Computed values

Task: estimate the PBEsol+DMFT at 600 K with J = 1.5 eV result for α-nickel sulphide [P63/mmc, no. 194] (j: 1.5, double counting: following, kelvin: 600).
Answer: spectral weight on magnetic ions normalised to the total at the poorer edge of the DMFT energy gap, assigned 0 if there is no gap or a broad band sets it 44 %

Task: estimate the PBEsol+DMFT at 600 K result for Mn3TeO6 [R-3].
Answer: spectral weight on magnetic ions normalised to the total at the poorer edge of the DMFT energy gap, assigned 0 if there is no gap or a broad band sets it 0.0 % and mean persistent Mn moment (DMFT) 4.9 Bohr magnetons

Task: estimate the PBEsol+DMFT at 600 K with a fixed double counting result for cubic Mn2NbSn [Fm-3m, no. 225] (double counting: fixed, kelvin: 600).
Answer: spectral weight on magnetic ions normalised to the total at the poorer edge of the DMFT energy gap, assigned 0 if there is no gap or a broad band sets it 0.0 %

Q: What does PBEsol+DMFT at 600 K give for cubic KMo2F7 [Fm-3m, no. 225] (double counting: following, kelvin: 600)?
A: The spectral weight on magnetic ions normalised to the total at the poorer edge of the DMFT energy gap, assigned 0 if there is no gap or a broad band sets it is 89 %.

Q: What does PBEsol+DMFT at 600 K with U = 6.3 eV give for monoclinic CrBr2 (chromous bromide) [C2/m, no. 12] (u: 6.3, double counting: following, kelvin: 600)?
A: The spectral weight on magnetic ions normalised to the total at the poorer edge of the DMFT energy gap, assigned 0 if there is no gap or a broad band sets it is 64 %.

Task: estimate the PBEsol+DMFT at 600 K with U = 12 eV result for tetragonal Sr2NiO3Cl [P4/nmm, no. 129] (u: 12.0, double counting: following, kelvin: 600).
Answer: spectral weight on magnetic ions normalised to the total at the poorer edge of the DMFT energy gap, assigned 0 if there is no gap or a broad band sets it 0.0 %

Q: What does PBEsol+DMFT at 600 K give for trigonal Mg3NiMn2O6 [P-3m1, no. 164] (double counting: following, kelvin: 600)?
A: The spectral weight on magnetic ions normalised to the total at the poorer edge of the DMFT energy gap, assigned 0 if there is no gap or a broad band sets it is 23 %.

Task: estimate the PBEsol+DMFT at 600 K with a fixed double counting result for orthorhombic Mn2Os [Pnma, no. 62] (double counting: fixed, kelvin: 600).
Answer: spectral weight on magnetic ions normalised to the total at the poorer edge of the DMFT energy gap, assigned 0 if there is no gap or a broad band sets it 0.0 %

Q: What does PBEsol+DMFT at 600 K give for hexagonal CrPt [P63/mmc, no. 194] (kelvin: 600)?
A: The spectral weight on magnetic ions normalised to the total at the poorer edge of the DMFT energy gap, assigned 0 if there is no gap or a broad band sets it is 0.0 %.

Task: estimate the PBEsol+DMFT at 600 K result for LiMnBO3 [P-1] (double counting: following, kelvin: 600).
Answer: spectral weight on magnetic ions normalised to the total at the poorer edge of the DMFT energy gap, assigned 0 if there is no gap or a broad band sets it 0.0 % and mean persistent Mn moment (DMFT) 4.9 Bohr magnetons

Q: What does PBEsol+DMFT at 600 K give for gamma-LiFeO2 [I41/amd] (double counting: following, kelvin: 600)?
A: The spectral weight on magnetic ions normalised to the total at the poorer edge of the DMFT energy gap, assigned 0 if there is no gap or a broad band sets it is 43 %.

Q: What does PBEsol+DMFT at 600 K give for cubic perovskite BaVO3 (double counting: following, kelvin: 600)?
A: The spectral weight on magnetic ions normalised to the total at the poorer edge of the DMFT energy gap, assigned 0 if there is no gap or a broad band sets it is 0.0 %.

Q: What does PBEsol+DMFT at 600 K with a fixed double counting give for orthorhombic FePdP [Pnma, no. 62] (double counting: fixed, kelvin: 600)?
A: The spectral weight on magnetic ions normalised to the total at the poorer edge of the DMFT energy gap, assigned 0 if there is no gap or a broad band sets it is 0.0 %.

Q: What does PBEsol+DMFT at 600 K give for trigonal PrMn2As3O12 [P3, no. 143] (double counting: following, kelvin: 600) (remark: 4f levels left out)?
A: The spectral weight on magnetic ions normalised to the total at the poorer edge of the DMFT energy gap, assigned 0 if there is no gap or a broad band sets it is 2 %.

Q: What does PBEsol+DMFT at 600 K with a fixed double counting give for MnRuO3 [R-3] (double counting: fixed, kelvin: 600)?
A: The spectral weight on magnetic ions normalised to the total at the poorer edge of the DMFT energy gap, assigned 0 if there is no gap or a broad band sets it is 0.0 %.

Task: estimate the PBEsol+DMFT at 1200 K result for double perovskite La2MgMnO6 (double counting: following, kelvin: 1200).
Answer: spectral weight on magnetic ions normalised to the total at the poorer edge of the DMFT energy gap, assigned 0 if there is no gap or a broad band sets it 62 %

Task: estimate the PBEsol+DMFT at 600 K result for rhombohedral K2ScCrO4 [R-3m, no. 166] (double counting: following, kelvin: 600).
Answer: spectral weight on magnetic ions normalised to the total at the poorer edge of the DMFT energy gap, assigned 0 if there is no gap or a broad band sets it 80 %

Task: estimate the PBEsol+DMFT at 600 K result for tetragonal Li9Mn2P4Cl [I4/m, no. 87] (double counting: following, kelvin: 600).
Answer: spectral weight on magnetic ions normalised to the total at the poorer edge of the DMFT energy gap, assigned 0 if there is no gap or a broad band sets it 14 %

Task: estimate the PBEsol+DMFT at 600 K result for Li2RhO3 [C2/m] (double counting: following, kelvin: 600).
Answer: spectral weight on magnetic ions normalised to the total at the poorer edge of the DMFT energy gap, assigned 0 if there is no gap or a broad band sets it 0.0 %

Q: What does PBEsol+DMFT at 600 K give for rhombohedral MnTcO3 [R3c, no. 161] (double counting: following, kelvin: 600)?
A: The spectral weight on magnetic ions normalised to the total at the poorer edge of the DMFT energy gap, assigned 0 if there is no gap or a broad band sets it is 69 %.

Task: estimate the PBEsol+DMFT at 600 K with a fixed double counting result for cubic Co2TiIn [Fm-3m, no. 225] (double counting: fixed, kelvin: 600).
Answer: spectral weight on magnetic ions normalised to the total at the poorer edge of the DMFT energy gap, assigned 0 if there is no gap or a broad band sets it 0.0 %

Task: estimate the PBEsol+DMFT at 600 K result for MnO2 [I4/m] (double counting: following, kelvin: 600).
Answer: spectral weight on magnetic ions normalised to the total at the poorer edge of the DMFT energy gap, assigned 0 if there is no gap or a broad band sets it 62 %

Q: What does PBEsol+DMFT at 600 K with a fixed double counting give for Fe2CrSi [Fm-3m] (double counting: fixed, kelvin: 600)?
A: The spectral weight on magnetic ions normalised to the total at the poorer edge of the DMFT energy gap, assigned 0 if there is no gap or a broad band sets it is 0.0 %.

Q: What does PBEsol+DMFT at 600 K with a fixed double counting give for KLa2V3O9 [C2/m] (double counting: fixed, kelvin: 600)?
A: The spectral weight on magnetic ions normalised to the total at the poorer edge of the DMFT energy gap, assigned 0 if there is no gap or a broad band sets it is 0.0 %.

Q: What does PBEsol+DMFT at 600 K give for layered Li2MnO3 [C2/m] (double counting: following, kelvin: 600)?
A: The spectral weight on magnetic ions normalised to the total at the poorer edge of the DMFT energy gap, assigned 0 if there is no gap or a broad band sets it is 62 % and the mean persistent Mn moment (DMFT) is 2.9 Bohr magnetons.

Task: estimate the PBEsol+DMFT at 600 K result for hexagonal FeF3 (ferric fluoride) [P6322, no. 182] (double counting: following, kelvin: 600).
Answer: spectral weight on magnetic ions normalised to the total at the poorer edge of the DMFT energy gap, assigned 0 if there is no gap or a broad band sets it 51 %

Q: What does PBEsol+DMFT at 600 K give for rhombohedral GaCrO3 [R3c, no. 161] (double counting: following, kelvin: 600)?
A: The spectral weight on magnetic ions normalised to the total at the poorer edge of the DMFT energy gap, assigned 0 if there is no gap or a broad band sets it is 82 % and the mean persistent Cr moment (DMFT) is 2.9 Bohr magnetons.

Task: estimate the PBEsol+DMFT at 600 K with a fixed double counting result for hexagonal SrLaNi10 [P6/mmm, no. 191] (double counting: fixed, kelvin: 600).
Answer: spectral weight on magnetic ions normalised to the total at the poorer edge of the DMFT energy gap, assigned 0 if there is no gap or a broad band sets it 0.0 %

Task: estimate the PBEsol+DMFT at 600 K with a fixed double counting result for hexagonal Ni3Sn (double counting: fixed, kelvin: 600).
Answer: spectral weight on magnetic ions normalised to the total at the poorer edge of the DMFT energy gap, assigned 0 if there is no gap or a broad band sets it 0.0 %

Q: What does PBEsol+DMFT at 600 K with a fixed double counting give for tetragonal YFe2Ge2 [I4/mmm, no. 139] (double counting: fixed, kelvin: 600)?
A: The spectral weight on magnetic ions normalised to the total at the poorer edge of the DMFT energy gap, assigned 0 if there is no gap or a broad band sets it is 0.0 %.

Task: estimate the PBEsol+DMFT at 600 K with a fixed double counting result for rhombohedral Y2Co11Ni6 [R-3m, no. 166] (double counting: fixed, kelvin: 600).
Answer: spectral weight on magnetic ions normalised to the total at the poorer edge of the DMFT energy gap, assigned 0 if there is no gap or a broad band sets it 0.0 %

Q: What does PBEsol+DMFT at 600 K with U = 7 eV give for orthorhombic barium vanadium trisulfide [Cmc21, no. 36] (u: 7.0, double counting: following, kelvin: 600)?
A: The spectral weight on magnetic ions normalised to the total at the poorer edge of the DMFT energy gap, assigned 0 if there is no gap or a broad band sets it is 0.0 %.